DFT results

Task: estimate the G0W0 from r2SCAN, with the vacuum from r2SCAN result for the (001) facet of yttrium bismuth technetium oxide YBi₂TcO₈ (space group #12).
Answer: surface G0W0 ionization potential 8.65 eV and surface G0W0 electron affinity 5.15 eV